r2SCAN+rVV10 with HSE06 band edges run on Ag(111)/CdF2(111) finished: electron barrier = 0.57 eV
r2SCAN with HSE06 band edges run on HfRu contact on AlN(0001) (remark: this method failed its lab check) finished: electron barrier = 2.52 eV, hole barrier = 3.09 eV
r2SCAN+rVV10 with HSE06 band edges run on orthorhombic NiGe(001) contact on tetragonal SnO(001) (remark: this method failed a lab check: a barrier's change between two metals on one substrate) finished: electron barrier = -0.26 eV, hole barrier = 0.50 eV
r2SCAN+rVV10 with HSE06 band edges run on Pm-3m LaZn(110) on P-4m2 CdZnTe2(100) [zincblende (110)], fit 3 (remark: this method failed a lab check: a barrier's change between two metals on one substrate) finished: electron barrier = 0.514 eV, hole barrier = 1.02 eV
r2SCAN+rVV10 with HSE06 band edges run on Sb(0001)/BaO-terminated BaZrO3(001) finished: electron barrier = 2.99 eV
r2SCAN with HSE06 band edges run on V5Si3 contact on InAlP2(110) (remark: this method failed its lab check) finished: electron barrier = 1.15 eV, hole barrier = 1.09 eV
r2SCAN with HSE06 band edges run on RhSi contact on Si(001), with Hf segregated at the interface (remark: this method failed its lab check) finished: electron barrier = 0.56 eV, hole barrier = 0.56 eV
r2SCAN+rVV10 with HSE06 band edges run on In(101)/BeO(10−10) finished: electron barrier = 5.03 eV
r2SCAN+rVV10 with HSE06 band edges run on cubic LaSe(100) contact on rhombohedral AlF3(01-12) (remark: this method failed a lab check: a barrier's change between two metals on one substrate) finished: electron barrier = 2.27 eV, hole barrier = 8.47 eV